Q: What does a learned potential, on slabs that it relaxed and DFT didn't give for orthorhombic LaYO3 (space group Pnma)?
A: The average surface energy of the equilibrium crystal shape from slabs relaxed with a machine-learned potential rather than DFT is 1.32 J m-2, the Wulff area fraction of the main facet family from slabs relaxed with a machine-learning potential but not with DFT is 60 %, the equilibrium morphology flatness from MLFF-optimised slabs without DFT re-optimisation is 1.01, the equilibrium morphology elongation (slabs optimised with an ML potential, not with DFT) is 1.03 and the ECS sphericity from MLFF-relaxed slabs without DFT relaxation is 0.93.